Calculated properties

* Mo2W (P-1, no. 2): r2SCAN elastic stiffness C24 -0.2 GPa, elastic stiffness C25 0.0 GPa, elastic stiffness C26 23.9 GPa, elastic stiffness C34 0.3 GPa, elastic stiffness C35 0.0 GPa, elastic stiffness C36 -23.6 GPa
* Pr2USe5 (Pnma): r2SCAN+rVV10 elastic stiffness C11 93.7 GPa, elastic stiffness C12 52.4 GPa, elastic stiffness C13 40.3 GPa, elastic stiffness C22 130 GPa, elastic stiffness C23 48.0 GPa, elastic stiffness C33 115 GPa
* RhSrBa2O6 (C2/m, no. 12): r2SCAN elastic stiffness C44 24.3 GPa, elastic stiffness C55 54.6 GPa, elastic stiffness C66 14.2 GPa, elastic stiffness C15 13.8 GPa, elastic stiffness C25 -21.4 GPa, elastic stiffness C35 -5.9 GPa
* ordered BaZn2Sn0.5Ge1.5 (P-4m2, no. 115): r2SCAN elastic stiffness C11 94.2 GPa, elastic stiffness C12 41.9 GPa, elastic stiffness C13 37.5 GPa, elastic stiffness C33 104 GPa, elastic stiffness C44 40.3 GPa, elastic stiffness C66 40.1 GPa